Computed values

At the DFT-PBEsol level, tetragonal Pb7ErS8 (I4/mmm, tetragonal) (distant dopant pair) shows a defect–defect interaction energy (negative if attractive) of -0.042 eV.